Calculated properties

1. orthorhombic LiNO3·3H2O (Cmcm, No. 63), electron transport: r2SCAN + spin-orbit coupling Seebeck coefficient at 600 K (doping 1e+18 per cm³) -726 μV/K, Seebeck coefficient at 600 K (doping 1e+19 per cm³) -528 μV/K, Seebeck coefficient at 600 K (doping 1e+20 per cm³) -330 μV/K, Seebeck coefficient at 600 K (doping 1e+21 per cm³) -141 μV/K
2. InAgCs2Cl6 double perovskite, electron transport: r2SCAN + spin-orbit coupling Seebeck coefficient at 600 K (doping 1e+18 per cm³) -429 μV/K, Seebeck coefficient at 600 K (doping 1e+19 per cm³) -236 μV/K, Seebeck coefficient at 600 K (doping 1e+20 per cm³) -82 μV/K
3. monoclinic Hg3Bi2S2Cl8 (C2/m, No. 12), holes: r2SCAN + spin-orbit coupling Seebeck coefficient at 600 K (doping 1e+18 per cm³) 728 μV/K, Seebeck coefficient at 600 K (doping 1e+19 per cm³) 529 μV/K, Seebeck coefficient at 600 K (doping 1e+20 per cm³) 331 μV/K, Seebeck coefficient at 600 K (doping 1e+21 per cm³) 135 μV/K
4. half-Heusler SnPdHf, holes: r2SCAN + spin-orbit coupling (remark: The undoped crystal's own electrons and holes change the coefficient by 10 μV/K or more up to 10¹⁹ per cm³ at 600 K and up to 10²⁰ at 900 K, and the second set's often at heavier doping and lower temperature too. Those values, of which some even have their sign reversed, hang on the gap, and on giving electrons and holes the same relaxation time. HSE06 gives these bands a gap of 0.57 eV) Seebeck coefficient at 600 K (doping 1e+18 per cm³) 96 μV/K, Seebeck coefficient at 600 K (doping 1e+19 per cm³) 424 μV/K, Seebeck coefficient at 600 K (doping 1e+20 per cm³) 270 μV/K, Seebeck coefficient at 600 K (doping 1e+21 per cm³) 98 μV/K
5. half-Heusler BiPdNd, holes: r2SCAN + spin-orbit coupling (remark: The undoped crystal's own electrons and holes change the coefficient by 10 μV/K or more up to 10¹⁹ per cm³ at 300 K, up to 10¹⁹ at 600 K and up to 10²⁰ at 900 K, and the second set's often at heavier doping and lower temperature too. Those values, of which some even have their sign reversed, hang on the gap, and on giving electrons and holes the same relaxation time. In the DFT code and without spin-orbit coupling, HSE06 gives these bands a gap of 0.35 eV) Seebeck coefficient at 600 K (doping 1e+18 per cm³) 2 μV/K, Seebeck coefficient at 600 K (doping 1e+19 per cm³) 50 μV/K, Seebeck coefficient at 600 K (doping 1e+20 per cm³) 114 μV/K
6. monoclinic BiSnSr2P (P21/m, No. 11), electron transport: HSE06 + spin-orbit coupling Seebeck coefficient at 600 K (doping 1e+18 per cm³) -353 μV/K, Seebeck coefficient at 600 K (doping 1e+19 per cm³) -205 μV/K, Seebeck coefficient at 600 K (doping 1e+20 per cm³) -77 μV/K
7. orthorhombic ZrCuCsSe3 (Cmcm, No. 63), holes: r2SCAN + spin-orbit coupling (remark: The undoped crystal's own electrons and holes change the coefficient by 10 μV/K or more up to 10¹⁹ per cm³ at 600 K and up to 10¹⁹ at 900 K, and the second set's often at heavier doping and lower temperature too. Those values hang on the gap, and on giving electrons and holes the same relaxation time. r2SCAN usually makes a gap too narrow. HSE06 gives these bands a gap of 0.95 eV) Seebeck coefficient at 600 K (doping 1e+18 per cm³) 223 μV/K, Seebeck coefficient at 600 K (doping 1e+19 per cm³) 339 μV/K, Seebeck coefficient at 600 K (doping 1e+20 per cm³) 161 μV/K, Seebeck coefficient at 600 K (doping 1e+21 per cm³) 45 μV/K
8. tetragonal Cu2Y2O2SeS (P4mm, No. 99), holes: r2SCAN + spin-orbit coupling Seebeck coefficient at 600 K (doping 1e+18 per cm³) 706 μV/K, Seebeck coefficient at 600 K (doping 1e+19 per cm³) 508 μV/K, Seebeck coefficient at 600 K (doping 1e+20 per cm³) 313 μV/K, Seebeck coefficient at 600 K (doping 1e+21 per cm³) 135 μV/K
9. K2NaInP2 (Ibam), electrons: HSE06 + spin-orbit coupling Seebeck coefficient at 600 K (doping 1e+18 per cm³) -376 μV/K, Seebeck coefficient at 600 K (doping 1e+19 per cm³) -192 μV/K, Seebeck coefficient at 600 K (doping 1e+20 per cm³) -90 μV/K
10. rhombohedral BiAgS2 (R-3m, No. 166), holes: HSE06 + spin-orbit coupling Seebeck coefficient at 600 K (doping 1e+18 per cm³) 659 μV/K, Seebeck coefficient at 600 K (doping 1e+19 per cm³) 485 μV/K, Seebeck coefficient at 600 K (doping 1e+20 per cm³) 292 μV/K, Seebeck coefficient at 600 K (doping 1e+21 per cm³) 125 μV/K
11. orthorhombic MoCaSr2O6 (Pmmn, No. 59), electron transport: r2SCAN + spin-orbit coupling Seebeck coefficient at 600 K (doping 1e+18 per cm³) -722 μV/K, Seebeck coefficient at 600 K (doping 1e+19 per cm³) -523 μV/K, Seebeck coefficient at 600 K (doping 1e+20 per cm³) -328 μV/K, Seebeck coefficient at 600 K (doping 1e+21 per cm³) -152 μV/K
12. InGa7Sb8 (F-43m), holes: r2SCAN + spin-orbit coupling (remark: The undoped crystal's own electrons and holes change the coefficient by 10 μV/K or more up to 10¹⁸ per cm³ at 300 K, up to 10¹⁹ at 600 K and up to 10¹⁹ at 900 K, and the second set's often at heavier doping and lower temperature too. Those values, of which some even have their sign reversed, hang on the gap, and on giving electrons and holes the same relaxation time. r2SCAN usually makes a gap too narrow. HSE06 gives these bands a gap of 0.42 eV) Seebeck coefficient at 600 K (doping 1e+18 per cm³) -23 μV/K, Seebeck coefficient at 600 K (doping 1e+19 per cm³) 227 μV/K, Seebeck coefficient at 600 K (doping 1e+20 per cm³) 127 μV/K